Simulation summary

CsReF6 (R-3); HSE; calculated band gap 1.99 eV
orthorhombic AlZn₃Zr₃ (Imm2, #44); r²SCAN; zz component of the Al electric-field-gradient tensor in its principal axis system 2.13 ×10²¹ V/m²; abs(CQ) for Al 7.56 MHz; highest-frequency Al NQR line 2.26 MHz
CaCu2Ga (R-3m); r²SCAN (remark: metallic, and in good metals electrons carry most of the heat); B/G ratio 1.91; P-wave velocity VP 4.57 km/s; S-wave velocity VS 2.54 km/s; vm 2.83 km/s; T_Debye 316 K; lower limit of lattice thermal conductivity 0.76 W/(m·K)
tetragonal LaO₂PuTe (I4mm, #107); r²SCAN; energy above the ground-state hull 3 meV per atom; atomisation energy per atom 6.13 eV/atom; crystallographic density Dx 8.38 g/cm^3; formation enthalpy with spin-orbit coupling -3.094 eV/atom
tetragonal Cd₂In₂Li₂PtRh (P4̄m2, #115); r²SCAN; resistivity–mean free path product along the worst axis 11.4 ×10⁻¹⁶ Ω m²
monoclinic AgCsF₃ (C2/m, #12), Cu dopant on an Ag site, 1-in-6 replacement; GGA-PBEsol; lattice constant a 8.947 angstrom; lattice parameter b 8.800 angstrom; c-axis length 4.302 angstrom; average of the 6 shortest interatomic distances from the doping site 2.030 angstrom; change in average atomic volume -1.949 %
rhombohedral Mg₃O₈V₂ (R3̄m, #166), O monovacancy, 18h site at (0.15, 0.85, 0.58), under the most favorable growth conditions for the defect; r²SCAN with HSE06 band edges (remark: further charges may be stable); energy of formation for net charge 0 with the electron chemical potential at the VBM 2.86 eV
rhombohedral AtBa₂N (R3̄m, #166); r²SCAN+rVV10; volume 32.3 A^3/atom
rhombohedral Ag₂BaIn₄Rh (R3̄m, #166); BEEF-vdW (remark: doubtful: it includes the strain energy of another functional's geometry); formation energy -0.22 eV/atom
trigonal CsGaHP (P3m1, #156); r²SCAN; ε(0) 10.2
monoclinic Li₅O₅Ta (C2/m, #12), Li on the Ta site; r²SCAN with HSE06 band edges (remark: further charges may be stable); number of unpaired electrons in the -2 charge state 2; number of unpaired electrons in the -3 charge state 1; number of unpaired electrons in the -4 charge state 0.00
rhombohedral Ir₃La₈SeTe₄ (R3̄m, #166); r²SCAN+rVV10; number of 5s electrons per tellurium atom in filled states 1.6; mean energy of the filled tellurium 5s states measured from the Fermi level -11.54 eV; number of 5p electrons per tellurium atom in filled states 4.5; mean energy of the filled tellurium 5p states measured from the Fermi level -3.21 eV; number of 4p electrons per selenium atom in filled states 4.5; mean energy of the filled selenium 4p states measured from the Fermi level -4.28 eV
Rh2Pd3 (R-3m); GGA-PBEsol; shear modulus μ 89 GPa; Young's modulus 238 GPa
orthorhombic O₃SrZr (Pnma, #62), interstitial O; HSE (remark: further charges may be stable); (+2/0) level relative to the valence band maximum 0.62 eV; (+2/0) level's depth below the conduction band minimum 4.70 eV; (0/−2) level relative to the valence band maximum 2.76 eV; (0/−2) level's depth below the conduction band minimum 2.56 eV
Pb2Np3S8 (C2/m); r²SCAN+rVV10; number of 6s electrons per lead atom in filled states 1.9; band center ε_6s − E_VBM of occupied Pb states -7.01 eV; number of 6p electrons per lead atom in filled states 1.4; number of 6d electrons per neptunium atom in filled states 2.3; number of 5f electrons per neptunium atom in filled states 3.9; band center ε_5f − E_VBM of occupied Np states -0.93 eV
hexagonal Al₂Pt₃Sc₃ (P6₃/mcm, #193); r²SCAN; nearest-neighbour spacing d(Al–Al) 2.67 angstrom; nearest-neighbour bond length d(Sc–Pt) 2.67 angstrom
tetragonal Ir₃La₂PtSn₄ (P4̄m2, #115); r²SCAN; net spin moment 0.00 μ_B/atom
Sr2La2O5 (Cmce), holes; HSE06 with spin–orbit coupling; S (300 K, doping 1e+18 cm⁻³) 634 μV/K; S (300 K, doping 1e+19 cm⁻³) 436 μV/K; S (300 K, doping 1e+20 cm⁻³) 244 μV/K; S (300 K, doping 1e+21 cm⁻³) 99 μV/K
amorphous C51H28Si21 at 2.037 g/cm³; r²SCAN+rVV10 (remark: a learned potential made the glass; the alloy has partly unmixed); 300 K min. thermal conductivity (Cahill-Pohl) 1.6 W/(m·K); Cahill–Pohl κ_min in the high-temperature limit 2.2 W/(m·K); longitudinal sound speed cL 8.35 km/s; S-wave velocity 4.95 km/s
L11 PdPt (R3̄m, #166); r²SCAN; DOS(EF) 1.80 per eV per atom
triclinic Ba₃O₉Sb₂Sr (P1̄, #2), K dopant on a Ba site, Wyckoff site 2i, x = 0.36, y = 0.68, z = 0.6; r²SCAN with HSE06 band edges (remark: further charges may be stable); zero-phonon line for electron capture in charge state 0 3.93 eV; Franck-Condon shift dFC for capture of an electron by a center of charge 0 1.61 eV; mean phonon energy ħω for electron capture at q = 0 52 meV; classical barrier height Eb for radiationless electron capture at defect charge 0 0.83 eV; luminescence band maximum for radiative capture of an electron by the defect with charge 0 2.32 eV; luminescence band width at 300 K for capture of an electron by the defect with charge 0 0.78 eV
rhombohedral Al₃CdGaSb₄Se (R3m, #160); DD-RSH-CAM with spin-orbit coupling; offset of the lowest direct gap above the band gap calculated with DD-RSH-CAM 0.01 eV
orthorhombic Sb₂Se₃, (010) biaxial strain, ε = -2%; sX-LDA; calculated smallest valence-to-conduction band gap at the same k-point 1.111 eV; vs measured: unstrained Sb2Se3 (orthorhombic, Pnma): smallest direct gap = 1.17 eV (298 K)
trigonal Ag₂Cl₉FeRb₃ (P3̄m1, #164); r²SCAN+U+rVV10; magnetic moment on the silver atom -0.16 μ_B; magnetic moment on the iron atom 3.97 μ_B
Ag2HfCl2Br4 (C2/m); GGA-PBEsol; frequency of the lowest Γ-point optical mode (negative values denote imaginary frequencies) 27.79 cm-1; mean electronic dielectric constant ε∞ 4.566; mean long-wavelength refractive index 2.137
orthorhombic AgCuO₄Pt (Imma, #74); r²SCAN+U; 4d-projected local density of states at the Fermi level per eV per silver atom 0.35; 3d-projected local density of states at the Fermi level per eV per copper atom 0.12; 5d-projected local density of states at the Fermi level per eV per platinum atom 0.40; 2p-projected local density of states at the Fermi level per eV per oxygen atom 0.28
tetragonal InNi₆Si (P4/mmm, #123); r²SCAN; zz component of the In electric-field-gradient tensor in its principal axis system 3.38 ×10²¹ V/m²; EFG asymmetry parameter η at the In site 0.00; abs(CQ) for In 63.1 MHz; highest-frequency In NQR line 10.5 MHz; zz component of the Si electric-field-gradient tensor in its principal axis system -0.53 ×10²¹ V/m²; EFG asymmetry parameter η at the Si site 0.00
Ti3Pd5 on AlGaSb2(001); r²SCAN; γ_int 0.07 J/m^2
orthorhombic Ag₂YZn₅ (Immm, #71); r²SCAN; 4d-projected local density of states at the Fermi level per eV per yttrium atom 0.94; 4d-projected local density of states at the Fermi level per eV per silver atom 0.043; 3d-projected local density of states at the Fermi level per eV per zinc atom 0.007
CaAg2Ge (P4/nmm); r²SCAN; zz component of the Ca electric-field-gradient tensor in its principal axis system 0.96 ×10²¹ V/m²; EFG asymmetry parameter η at the Ca site 0.00; abs(CQ) for Ca 0.950 MHz; highest-frequency Ca NQR line 0.204 MHz; zz component of the Ag electric-field-gradient tensor in its principal axis system -15.6 ×10²¹ V/m²; EFG asymmetry parameter η at the Ag site 0.49
ilmenite-type O₃TiZn (R3̄, #148), Ce dopant on a Zn site, at the defect's most favorable μ limit; r²SCAN with HSE06 band edges; energy of formation for net charge +2 with the electron chemical potential at the VBM -5.03 eV; energy of formation for net charge +1 with the electron chemical potential at the VBM -2.09 eV; energy of formation for net charge 0 with the electron chemical potential at the VBM 2.47 eV
monoclinic BaO₈PdS₂ (C2/m, #12), N dopant on an O site, 8j, frac. coords. 0.0 0.26 0.31; HSE; (0/−1) level relative to the valence band maximum 2.39 eV; (0/−1) level's depth below the conduction band minimum 0.93 eV